First-principles data

## magnesium manganese oxide (Mg$_{4}$MnO$_{5}$) (P3m1)
r2SCAN results
remark: another spin order may be lower
total magnetic moment: 4.99 μB per formula unit

## Li-Pt-Bi compound LiPtBi$_{2}$ (P$\bar{3}$m1)
r2SCAN results
total magnetic moment: 0.00 μB/formula unit

## manganese(II) metasilicate (MnSiO$_{3}$) (Pmma)
r2SCAN+rVV10 results
remark: not the ground state
total moment μ$_{tot}$: 5.0 μB per formula unit

## Cr4Co2B (Fd-3m)
PBE results
remark: another spin order may be lower
magnetic moment: 1.37 μB/formula unit